Calculated properties

Pd$_3$W [P6$_3$/mmc, no. 194] / PBEsol / DOS within ~0.2 eV of E$_F$ 0.760 states/eV per atom / Voigt–Reuss–Hill shear modulus 99.38 GPa / E$_{VRH}$ 263.5 GPa / c$_{11}$ 405.7 GPa / c$_{12}$ 198.9 GPa / c$_{13}$ 153.3 GPa
FGdHI [R-3m, no. 166] / r2SCAN+rVV10 / V/N 18.9 Å3/atom